DFT results

Within MS-PBEl, Al4Ag2PtIr (#99) (+3% uniaxial strain along [100], other dimensions held) is found to have an electronic DOS in a window of about ±0.2 eV centered on the Fermi energy of 0.307 states/eV per atom, a strain energy Es of 6.931 meV per atom and a longitudinal stress in uniaxial tension (+) or compression (−) of 4.622 GPa.